DFT results

[r2SCAN] rhombohedral Co3 Ni3 Si2 (R3m): V/N = 10.6 Å³/atom
[r2SCAN] hexagonal Al1 Ga2 In1 O6 (P63/mcm): V/N = 11.3 Å³/atom
[r2SCAN+D3(BJ)] HfSeTe (P3m1), +1.2% uniaxial strain along [11-20]: V/N = 28.2 Å³/atom
[r2SCAN] orthorhombic B14 Fe1 Y1 (Imma): V/N = 8.0 Å³/atom